First-principles data

| Formula | Space group | System | Theory | Remark | Result |
|---|---|---|---|---|---|
| sodium niobium oxide NaNbO2 | No. 194 | at 300 K | DFT-r2SCAN | - | 50% quantile of the κ_L-weighted phonon frequency distribution 152 1/cm; 90% quantile of the κ_L-weighted phonon frequency distribution 271 1/cm |
| bismuth manganese oxide Bi2Mn4O9 | No. 15 | - | DFT-r2SCAN | - | total magnetic moment per atom 0.53 μB/atom |
| NH4F·NH3 | No. 29 | - | r²SCAN+rVV10 | - | average phonon frequency of the N atoms 544 1/cm; average phonon frequency of the H atoms 1715 1/cm; average phonon frequency of the F atoms 197 1/cm |
| Ca3Mg2Ga intermetallic | No. 65 | - | DFT-r2SCAN | - | elastic constant C44 29.3 GPa; elastic constant C55 35.1 GPa; elastic constant C66 9.6 GPa |
| HfGeO4 | Cmmm | +3% biaxial strain in the (001) plane | MACE-MPA-0 (machine-learned potential) | - | lowest Γ-point phonon frequency excluding acoustic modes (imaginary reported as negative) 139.6 1/cm |
| SrCdAl4 intermetallic | No. 65 | - | SevenNet-l3i5 (machine-learned potential) | - | highest zone-center phonon frequency of the computed cell 294.9 1/cm |
| NbVB4 | Pmmm | 1 + 1 superlattice | DFT-r2SCAN | - | room-temperature resistivity 17.1 μΩ·cm |
| KSbB2O6 | Cc | - | DFT-r2SCAN | - | largest phonon frequency in the Brillouin zone 1507 1/cm; zone-center wavenumber ν_LO of the highest longitudinal mode 1499 1/cm; average phonon frequency ⟨ω⟩ 526 1/cm; first-moment Debye temperature 1010 K; maximum phonon gap width Δω_max 153 1/cm; zero-point energy 97.9 meV atom⁻¹ |
| Zr2Ta3Si4 | P21/c | - | DFT-r2SCAN | - | elastic constant C44 117 GPa; elastic constant C55 114 GPa; elastic constant C66 144 GPa; elastic constant C15 3.6 GPa; elastic constant C25 1.1 GPa; elastic constant C35 0.5 GPa |
| scandium arsenide Sc2As | No. 189 | - | DFT-r2SCAN | - | absorption cross section per particle volume (C_abs/V) for a small sphere immersed in water, 400 to 700 nm 17 μm²/μm³; absorption cross section per particle volume (C_abs/V) for a small sphere immersed in water, 700 to 1350 nm 5.6 μm²/μm³ |
| sodium manganese chromium telluride NaMn3CrTe5 | No. 40 | - | DFT-r2SCAN | - | cell volume per atom 25.0 A^3/atom |
| Ge15Se67Te18 glass | - | - | r²SCAN+rVV10 | a learned potential made the glass; this method failed its lab check; its conductivities tend to be low | Allen-Feldman thermal conductivity at 300 K 0.126 W/mK; thermal diffusivity coefficient at 300 K 0.102 mm²/s |
| cobalt orthoarsenate | No. 14 | - | r²SCAN+U | - | Pugh's ductility index (B/G) 2.16; compressional wave velocity 6.22 km/s; transverse elastic wave velocity v_t 3.33 km/s; average sound velocity 3.72 km/s; Θ_D 494 K; minimum lattice thermal conductivity κ_min 1.4 W/mK |
| ScNbGa intermetallic | No. 129 | - | DFT-r2SCAN | - | total magnetic moment per atom 0.00 μB/atom |
| Cs2Y2Bi2S | I4/mmm | - | r²SCAN+rVV10 | - | ΔH_f -1.27 eV per atom |
| VIr6Al5 intermetallic | No. 71 | - | DFT-r2SCAN | - | ΔH_f -0.93 eV per atom |
| AsFeO5Zn | No. 19 | - | r²SCAN+U | - | zinc 3d occupation number per atom 9.9; Zn 3d-band center vs. VBM (occupied states) -4.73 eV; iron 3d occupation number per atom 5.6; Fe 3d-band center vs. VBM (occupied states) -5.74 eV; arsenic 4s occupation number per atom 0.5; As 4s-band center vs. VBM (occupied states) -9.37 eV |
| BiAlO3–LaAlO3 heterointerface on LaAlO3(001) | - | - | a dielectric-dependent hybrid + SOC | this method failed a lab check: barrier for electrons | CBO (LaAlO3 relative to BiAlO3) 1.765 eV |
| Nb4Cu3Rh intermetallic | No. 47 | - | SCAN+rVV10 | - | calculated E_g 0.00 eV |
| P4/mmm TiAl(110) on Pnnm RuSb2(010) | - | - | r²SCAN+rVV10 with HSE06 band edges | this method failed a lab check: a barrier's change between two metals on one substrate | n-type Schottky barrier -0.131 eV; p-type Schottky barrier 0.653 eV |
| ordered Ba0.5Sr0.5WO4 | No. 82 | - | optPBE-vdW | - | bulk modulus B_0 63 GPa |
| rubidium lead palladium bromide Rb2PbPdBr6 | No. 225 | - | r²SCAN+rVV10 | - | E_hull 65 meV atom⁻¹; cohesive energy of the solid 3.01 eV per atom; mass density 4.77 g/cc; formation energy with SOC -1.174 eV per atom |
| CNSi2Zr4 | No. 164 | - | DFT-HSE06 | without LO-TO splitting | ω_max(Γ) 581 1/cm |
| Cu2O | Pn-3m | neutral O vacancy, O-rich | DFT-r2SCAN | - | formation energy before geometry optimization 4.07 eV; ΔM_tot 0.0 μB |
| 83.7ZrO2–16.3Ta2O5 glass (mol%) | - | - | r²SCAN+rVV10 | a learned potential made the glass; this method failed its lab check; its conductivities tend to be low | 100 K thermal conductivity by the Allen-Feldman (AF) method 0.448 W/mK; 150 K thermal conductivity by the Allen-Feldman (AF) method 0.634 W/mK; 200 K thermal conductivity by the Allen-Feldman (AF) method 0.770 W/mK; 250 K thermal conductivity by the Allen-Feldman (AF) method 0.866 W/mK; 400 K thermal conductivity by the Allen-Feldman (AF) method 1.02 W/mK; 500 K thermal conductivity by the Allen-Feldman (AF) method 1.07 W/mK |
| a-Ca0.6Y0.4O1.2–GaN interface | - | - | DFT-r2SCAN | a learned potential made the glass | gate insulator density ρ_ins 3.628 g/cc; insulator's high-frequency relative permittivity ε_∞ 3.390 |
| orthorhombic silicon(IV) selenide | - | Cd_Si defect, 1 in 12 | DFT-PBEsol | doubtful: the moment doesn't fit the electron count, so bands are partly filled on this k-mesh | total spin moment per cell 1.844 μB; largest on-site spin moment 0.302 μB |
| thallium cadmium uranium oxide Tl4CdU3O12 | No. 229 | - | r²SCAN shifted to the HSE06 gap | - | long-wavelength limit of the optical refractive index n_∞ 2.31; high-frequency dielectric constant ε_∞ 5.32; n(589 nm) 2.41; Abbe number V_d 17; lowest photon energy with direct absorption coefficient α_dir ≥ 1 μm⁻¹ 3.33 eV; calculated optical absorption onset relative to E_g 0.33 eV |
| Fr3K2AgSb2 | R-3m | - | DFT-HSE06 | - | calculated min. direct gap 1.71 eV; calculated energy gap including spin-orbit interaction 1.18 eV; calculated lowest direct energy gap with spin–orbit effects 1.51 eV |
| SrNi2Sn2 intermetallic | No. 129 | - | DFT-r2SCAN | - | EFG V_zz (Sr) 1.10 ×10²¹ V/m²; η_Q(Sr) 0.00; Sr NQCC (absolute value) 8.09 MHz; max. NQR freq. (Sr) 1.35 MHz |
| YPd6Cu intermetallic | No. 123 | - | DFT-r2SCAN | - | EFG V_zz (Y) -0.96 ×10²¹ V/m²; η_Q(Y) 0.00; EFG V_zz (Cu) -0.61 ×10²¹ V/m²; η_Q(Cu) 0.00; Cu NQCC (absolute value) 3.22 MHz; max. NQR freq. (Cu) 1.61 MHz |
| lanthanum palladium zinc phosphide La2Pd3ZnP4 | No. 115 | - | DFT-r2SCAN | - | ω_p 3.01 eV; RMS Fermi velocity 4.13 ×10⁵ m/s; ρ_0λ product 24.3 ×10⁻¹⁶ Ω m²; lowest free-carrier plasma energy 2.33 eV; maximum plasma frequency 3.30 eV; figure of merit ρλ along the optimal transport axis 21.1 ×10⁻¹⁶ Ω m² |